Q: What does r2SCAN+rVV10 give for LaYIrO5 [C2/m]?
A: The unit cell volume (32 atoms) is 453.8 Å³.

Q: What does DFT (PBEsol) give for Ta2AgAl5 [P4/mmm]?
A: The unit-cell volume is 129.1 Å³ and the number of formula units Z is 1.